GaMgN5Sc2Ti in P3m1 by r2SCAN -> total spin moment per formula unit 0.00 μB
CdGaNb3Ti3 in R3 by r2SCAN+rVV10 (remark: the magnetic order is undecided) -> total spin moment per formula unit 1.46 μB
FeMn2Ni2Pt in P4mm by LDA+SOC (remark: another spin order may be lower) -> total spin moment per formula unit 11.25 μB
PdScSn in P-62c by r2SCAN -> total spin moment per formula unit 0.00 μB
Au4Sc3 in I4/mmm by r2SCAN -> total spin moment per formula unit 0.00 μB
Fe7Co2 in P-3m1 by HSE06 -> total spin moment per formula unit 22.86 μB
ErH6KZn in P3m1 by PBEsol (remark: not the ground state) -> total spin moment per formula unit 2.72 μB
Co2Ag2CuRu in C2/m by SOGGA11 (remark: another spin order may be lower) -> total spin moment per formula unit 4.58 μB
AgMnO4 in Imma by r2SCAN -> total spin moment per formula unit 0.00 μB
AgLiS2Zn in P3m1 by r2SCAN -> total spin moment per formula unit 0.00 μB
GaGd2GeNi8 in Immm by r2SCAN (remark: another spin order may be lower) -> total spin moment per formula unit 14.16 μB
AgAuS in P4122 by r2SCAN -> total spin moment per formula unit 0.00 μB